Calculated properties

HSE06 predicts that Sr2ZnIrO6 (I4/m) has a highest Γ-point phonon frequency without LO–TO splitting (HSE06) of 797 cm-1, a HSE06 I_IR of the most intense line of 3432 km/mol per formula unit, a summed intensity of all IR-active modes per unit volume with the HSE06 hybrid functional of 85.20 km/mol per Å³, a HSE06 IR intensity ratio I_max/ΣI of 33 % and a position of the strongest IR peak (HSE06) of 619 cm-1.

HSE06 predicts that SrSn3S4 (R-3m) has a highest Γ-point phonon frequency without LO–TO splitting (HSE06) of 254 cm-1.